Simulation summary

## La7NiPt4 (space group Cm)
r²SCAN results
closest La–Ni contact distance: 2.82 Å
closest La–Pt contact distance: 2.93 Å

## BaAl2O(BO3)2 (space group R32), F on O's site, site 3b at 0 0 0.5, in the growth that favours it most
r2SCAN with HSE06 band edges results
formation energy (E$_{F}$ = E$_{g}$/2): 0.27 eV

## Zr4CuP (space group P4/mcc)
PBEsol results
mass per unit volume: 6.97 g/cm^3
energy relative to competing phases: 61 meV/atom
electronic DOS g(E$_{F}$): 0.94 per eV per atom

## AgPbCl$_{3}$ (space group Cm)
r2SCAN shifted to the HSE06 gap + SOC results
photon energy hν at the 1 per micron onset of direct absorption: 3.19 eV
calculated optical absorption onset relative to E$_{g}$: 0.09 eV
photon energy hν at the 10 per micron onset of direct absorption: 3.43 eV
α at 589 nm (direct transitions only): 0.00 per μm
limiting efficiency of a 0.5-micrometre-thick solar cell based on the direct absorption spectrum: 2.7 %

## Zn$_{4}$S$_{3}$Se (space group P$\bar{4}$m2)
SG4 results
direction-averaged optical dielectric constant: 6.364
directionally averaged long-wavelength refractive index: 2.523
optical birefringence (extraordinary minus ordinary): -0.008

## Y$_{3}$Au$_{2}$Ga (space group P4/mmm), under uniaxial strain of +1.5% in the [100] direction
r²SCAN results
cell volume per atom: 23.1 A^3/atom

## (001)-oriented Sr$_{5}$As$_{2}$OS surface (space group P4/mmm), terminated by Sr over As and, on the other side, terminated by SrS over Sr
r2SCAN+rVV10 results
average surface energy: 0.60 J/m2
occupied surface-state level above the bulk VBM: 0.16 eV
azimuthally averaged mean surface stress (tensile > 0): 1.0 N/m

## Hf$_{3}$Ni$_{4}$ (space group I4/mmm)
PBEsol results
ΔH$_{f}$: -0.35 eV atom⁻¹

## KSrRhH$_{6}$ (space group F$\bar{4}$3m), under biaxial strain of +3% in the (110) plane, other dimensions fixed
r²SCAN results
lowest zone-centre optic mode frequency (negative when imaginary): 102.6 cm⁻¹
direction-averaged optical dielectric constant: 3.301
directionally averaged long-wavelength refractive index: 1.817

## Sr$_{2}$TiO$_{4}$ (001) [I4/mmm]/ZrSe$_{2}$ (0001) [P$\bar{3}$m1] interface
r2SCAN+rVV10 with HSE06 band edges results
E$_{v}$(film) - E$_{v}$(substrate): -0.04 eV
E$_{c}$(film) - E$_{c}$(substrate): 2.65 eV

## Sr$_{2}$RhN$_{2}$ (space group I4/mmm)
r²SCAN results
principal component of the electric field gradient at the nitrogen site: -5.42 ×10²¹ V/m²
asymmetry parameter of the electric field gradient at N: 0.00
magnitude of the N quadrupole coupling constant: 2.68 MHz
highest N NQR frequency: 2.01 MHz

## MnFeIn$_{2}$O$_{6}$ (space group Ibca)
r2SCAN+U results
modulus of rigidity (G): 70 GPa
Young's modulus of elasticity: 185 GPa

## Ni$_{2}$AuZn (space group Cmmm)
PBEsol results
cell volume per atom: 12.7 A^3/atom

## NaLuTe2 (space group P-3m1)
r2SCAN+rVV10 shifted to the HSE06 gap results
zero-frequency electronic refractive index: 2.61
ε$_{∞}$: 6.79
index of refraction n for 589 nm light: 2.89
long-wavelength refractive-index anisotropy: 0.159
refractive-index anisotropy at 589 nm: 0.286
photon energy hν at the 1 per micron onset of direct absorption: 2.96 eV

## CoCr(BO$_{3}$)$_{2}$ (space group R$\bar{3}$)
r2SCAN+U results
mass per unit volume: 4.57 g/cm^3
energy relative to competing phases: 30 meV/atom

## YRhPtPd (space group Pmmm), at the lattice parameters of ScRhPtPd
r²SCAN results
DOS near E$_{F}$ (about ±0.2 eV): 0.911 states/eV per atom
average Fermi velocity: 3.857 10⁵ m/s
ħω_p (directional average): 5.431 eV
orientationally averaged ρλ figure of merit: 7.707 10⁻¹⁶ Ω m²